Crystal	Space group	Case	expt.	Theory	Remark	Result
Li₂Hg₂Te₃	R3̄m, rhombohedral	-	-	optB86b-vdW	-	formation energy -0.46 eV per atom
Mg₂TaN₃	Immm, orthorhombic	-	-	B3LYP	-	magnetic moment 0.00 μB per atom
film of MgGeP₂(101) on AgAlSe₂(101), lattice match 3	-	-	-	r2SCAN+rVV10 with HSE06 band edges	this method missed its lab check	valence offset (film less substrate) 0.33 eV; conduction offset (film less substrate) 0.11 eV
wurtz-stannite MgCu₂SiS₄	-	As-for-Cu substitution, 1 in 8	undoped MgCu2SiS4 (orthorhombic, Pmn21): band gap = 3.2 eV	vdW-DF-cx	-	calculated widest gap near the Fermi level 1.430 eV; calculated gap between filled and empty levels 1.430 eV
Mg₄Rh₅Ga	P4/mmm, tetragonal	-	-	DFT-r2SCAN	-	width of hyperbolic range 0.00 eV; mean interband ε2 from 800 to 2500 nm 19
Pd₃Au₃Zn₂	P6̄2m, hexagonal	-	-	DFT-r2SCAN	-	volume 15.6 Å³ per atom
CrV₂O₆	Pc, monoclinic	-	-	r2SCAN+U shifted to the HSE06 gap	-	calculated onset above band gap 0.04 eV; onset of direct absorption at 10 per μm 2.22 eV; direct absorption at 589 nm 3.8 per μm; efficiency of an ideal solar cell 0.5 μm thick by direct absorption 21.2 %
Ta₄Co₅As₅	I4̄, tetragonal	Si-for-As substitution, site 8g at 0.09 0.21 0.75	-	DFT-HSE06	-	transition level above valence band (+1/0) 0.77 eV; transition level below conduction band (+1/0) 1.12 eV; transition level above valence band (0/-1) 1.14 eV; transition level below conduction band (0/-1) 0.75 eV
Sr₇CaAs₄	C2/m, monoclinic	-	-	PET-OMat-S (machine-learned potential)	-	shear modulus (Hill average) 22.22 GPa; Young's modulus (Hill average) 52.20 GPa; highest zone-centre vibration of the computed cell 199.6 cm⁻¹; energy of mixing from Sr2As and Ca2As in the I4/mmm structure -7.697 meV/atom; Poisson's ratio (Hill average) 0.175; longitudinal speed of sound in a polycrystal 3.743 km/s
Zn₂V₃O₈	C2/m, monoclinic	-	-	r2SCAN+U	-	gap slope with pressure -6.6 meV/GPa; calculated gap slope with log volume 1.03 eV; calculated least direct gap slope with log volume 1.05 eV; log moment slope with log volume 0.45; hydrostatic bulk modulus 156 GPa
FeCrV4O12	C2	-	-	r2SCAN+U	-	highest phonon frequency 955 cm-1; highest longitudinal phonon frequency at gamma 940 cm-1; mean phonon frequency 404 cm-1; Debye temperature of the mean phonon frequency 775 K; widest phonon gap 90 cm-1; zero point energy 75.2 meV/atom
GaTe	R3m	electrons	-	r2SCAN with spin–orbit coupling	The undoped crystal's own electrons and holes change the coefficient by 10 μV/K or more up to 10¹⁸ per cm³ at 600 K and up to 10¹⁹ at 900 K, and the second set's often at heavier doping and lower temperature too. Those values hang on the gap, and on giving electrons and holes the same relaxation time. r2SCAN usually makes a gap too narrow. HSE06 gives these bands a gap of 0.87 eV	Seebeck coefficient at 600 K (doping 1e+18 per cm³) -507 μV/K; Seebeck coefficient at 600 K (doping 1e+19 per cm³) -333 μV/K; Seebeck coefficient at 600 K (doping 1e+20 per cm³) -153 μV/K; Seebeck coefficient at 600 K (doping 1e+21 per cm³) -57 μV/K